Simulation summary

Compound & Space group & System & Method & Result \\
\hline
Si$_4$TaZr$_5$(130) slab & P4/m, #83 & - & r2SCAN+rVV10 & work function Φ 4.02 eV \\
CdCl$_2$Cs$_2$O$_6$V$_2$ & Cm, #8 & - & DFT-r2SCAN & vibrational free energy at 50 K 53 meV atom⁻¹; vibrational free energy at 100 K 48 meV atom⁻¹; vibrational free energy at 200 K 28 meV atom⁻¹; vibrational free energy at 298 K -1 meV atom⁻¹; vibrational free energy at 600 K -127 meV atom⁻¹; vibrational free energy at 1000 K -350 meV atom⁻¹ \\
Ag$_2$Te & P42$_1$2, #90 & - & r2SCAN+rVV10 & reflectance at 450 nm 50 %; reflectance at 550 nm 42 %; reflectance at 633 nm 38 %; reflectance at 650 nm 37 % \\
CuMg$_2$Ru & P4/mmm, #123 & under biaxial strain of +1% in the (110) plane & HISS & mean atomic volume 15.0 Å³ per atom \\
Ni$_3$WZn$_2$(101) slab & P4/mmm, #123 & slab thickness = 10.3 Å & MS0 & work function Φ 4.40 eV \\
CSi$_2$ & I$\bar{4}$m2, #119 & - & DFT-PBEsol & electronic DOS in a window of about ±0.4 eV centered on the Fermi energy 0.197 states/eV per atom \\
TaIrSn & F-43m & - & DFT-r2SCAN & Sn 5p electron count per atom (filled states) 3.0; occupied Sn 5p band center relative to the valence band maximum -2.97 eV \\
CaGe$_3$La$_2$Pd$_4$ & P$\bar{4}$m2, #115 & - & DFT-r2SCAN & Fermi-level DOS projected onto Ca 3d orbitals (per eV per Ca atom) 0.30; Fermi-level DOS projected onto La 5d orbitals (per eV per La atom) 0.76; Fermi-level DOS projected onto La 4f orbitals (per eV per La atom) 0.11; Fermi-level DOS projected onto Pd 4d orbitals (per eV per Pd atom) 0.27; Fermi-level DOS projected onto Ge 4s orbitals (per eV per Ge atom) 0.034; Fermi-level DOS projected onto Ge 4p orbitals (per eV per Ge atom) 0.63 \\
PdU2S4 & Fdd2 & (121) surface, ending in S over Pd2US & DFT-r2SCAN & work function Φ 4.22 eV \\
Sr2Pd5Sb3 & Ibam & - & DFT-r2SCAN & plasma frequency 2.81 eV; RMS Fermi velocity 3.40 ×10⁵ m/s; ρ·λ 22.7 ×10⁻¹⁶ Ω m²; plasma frequency along the direction where it is lowest 2.36 eV; largest principal plasma frequency 3.05 eV; product of bulk resistivity and mean free path (ρ$_{0λ}$) along the optimal axis 18.8 ×10⁻¹⁶ Ω m² \\
P$_2$S$_6$Sc & R3, #146 & at 300 kelvin & r2SCAN+rVV10 & median mean free path of heat-carrying phonons 33 nm; median v$_g$ (heat carriers) 2.4 km/s; τ$_{median}$ of heat-conducting phonons 13 ps \\
GePd$_2$ & Pnma, #62 & - & DFT-r2SCAN & volume-normalised absorption cross-section of a small spherical particle in water over 400–700 nm 16 μm²/μm³; volume-normalised absorption cross-section of a small spherical particle in water over 700–1350 nm 5.2 μm²/μm³ \\
Sr2CaPd3Bi4 & P-4m2 & - & r2SCAN+rVV10 & N(E$_F$) 0.51 per eV per atom \\
BaCuO$_6$Se$_2$ & C2/c, #15 & - & DFT-r2SCAN & Ba-site V$_{zz}$ -5.35 ×10²¹ V/m²; asymmetry parameter η of the Ba EFG tensor 0.64; magnitude of the Ba quadrupole coupling constant 30.5 MHz; highest-frequency Ba NQR line 16.3 MHz; Cu-site V$_{zz}$ -5.65 ×10²¹ V/m²; asymmetry parameter η of the Cu EFG tensor 0.29 \\
C$_6$H$_{13}$O$_3$PSe & Cc, #9 & - & r2SCAN+rVV10 & formation energy from the elements -0.45 eV per atom \\
cubic C(100) on a Sr$_4$As$_2$O(001) substrate & - & - & r2SCAN+rVV10 & work of separation (WoS) 0.86 J m⁻²; shortest film–substrate distance 2.77 Å; interfacial dipole energy 1.95 eV \\